Calculated properties

At the DFT-r2SCAN level, Hf6RuBi2 [P-62m] shows a convex hull distance ΔE_hull of 22 meV per atom, a cohesive energy Ec of 5.76 eV/atom, a N(EF) of 0.60 per eV per atom, a Sommerfeld constant without mass enhancement of 12.78 mJ/(mol K²), a density of 13.44 g/cc and an E_form (SOC) of -0.295 eV/atom.

At the DFT-r2SCAN level, SbB3O6 [C2] shows a lowest optical phonon frequency at Γ (imaginary shown as negative) of 139.9 cm⁻¹, an αV/3 (300 K) of 9.460 ×10⁻⁶ K⁻¹, a mode-averaged Grüneisen parameter at T = 300 K of 0.547, an isobaric heat capacity at 300 K of 140.8 J/(mol K) and a S(298.15 K) of 137.3 J/(mol K).

At the DFT-r2SCAN level, La2Pt3InGe4 [P-4m2] shows a convex hull distance ΔE_hull of 32 meV per atom, a cohesive energy Ec of 5.21 eV/atom, a N(EF) of 0.32 per eV per atom, a Sommerfeld constant without mass enhancement of 7.5 mJ/(mol K²), a density of 10.39 g/cc and an E_form (SOC) of -0.914 eV/atom.

According to a learned potential, harmonic, at constant volume, on a structure that the potential relaxed and DFT didn't, Sc2Co2GeSi [Pmc21] (element: Ge) has a lattice specific heat Cv at 298 K (harmonic phonons, ML potential) of 134.4 J/(mol K).

According to DFT-r2SCAN, Nb3VS6 [P6322] has a convex hull distance ΔE_hull of 0.0 meV per atom, a cohesive energy Ec of 5.58 eV/atom, a N(EF) of 0.04 per eV per atom, a Sommerfeld constant without mass enhancement of 0.8 mJ/(mol K²) and a density of 4.87 g/cc.

According to DFT-r2SCAN, Mg4Au2Ga5 [P2/m] has a convex hull distance ΔE_hull of 54 meV per atom, a cohesive energy Ec of 2.80 eV/atom, a N(EF) of 0.30 per eV per atom, a Sommerfeld constant without mass enhancement of 7.8 mJ/(mol K²), a density of 6.93 g/cc and an E_form (SOC) of -0.271 eV/atom.

According to r2SCAN+rVV10, FeTaSe4 [Pmn21] has a convex hull distance ΔE_hull of 20 meV per atom, a cohesive energy Ec of 4.64 eV/atom, a N(EF) of 0.18 per eV per atom, a Sommerfeld constant without mass enhancement of 2.58 mJ/(mol K²), a density of 7.31 g/cc and an E_form (SOC) of -0.627 eV/atom.

At the DFT-r2SCAN level, Hf6RuSn2 [P-62m] shows a convex hull distance ΔE_hull of 20 meV per atom, a cohesive energy Ec of 6.09 eV/atom, a N(EF) of 0.81 per eV per atom, a Sommerfeld constant without mass enhancement of 17.10 mJ/(mol K²), a density of 12.34 g/cc and an E_form (SOC) of -0.433 eV/atom.

According to r2SCAN, harmonic, Y2HfN3 [P-3m1] has a vibrational entropy S_vib at 298 K (r2SCAN) of 124.2 J/(mol K), a frequency of the top phonon branch at Γ at the r2SCAN level, ignoring LO-TO splitting of 522 cm⁻¹, a frequency of the most unstable phonon mode from r2SCAN (negative, or 0 if all modes are stable) of 0 cm⁻¹, a lowest optical phonon frequency ω_opt(Γ) in r2SCAN (< 0 if imaginary) of 106 cm⁻¹, a r²SCAN mean phonon frequency of 313 cm⁻¹ and a zero-point energy EZP from r2SCAN phonons of 58.1 meV per atom.

According to DFT-r2SCAN, CeCoOs [Imma] has a convex hull distance ΔE_hull of 18 meV per atom, a cohesive energy Ec of 5.77 eV/atom, a N(EF) of 1.07 per eV per atom, a Sommerfeld constant without mass enhancement of 7.53 mJ/(mol K²), a density of 12.75 g/cc and an E_form (SOC) of -0.177 eV/atom.

At the r2SCAN, harmonic level, CaWN3 [C2/m] shows a first phonon band gap edge ratio from r2SCAN (upper/lower, 1 when there is no gap) of 1.15, a zero-point energy EZP from r2SCAN phonons of 75.1 meV per atom and a vibrational entropy S_vib at 298 K (r2SCAN) of 97.0 J/(mol K).

At the DFT-r2SCAN level, Cd4ZnO5 [R3m] shows a heat capacity at constant volume (50 K) of 67 J/(mol K), a heat capacity at constant volume (100 K) of 113 J/(mol K), a heat capacity at constant volume (200 K) of 179 J/(mol K), a heat capacity at constant volume (298 K) of 210 J/(mol K), a heat capacity at constant volume (600 K) of 238 J/(mol K) and a heat capacity at constant volume (1000 K) of 245 J/(mol K).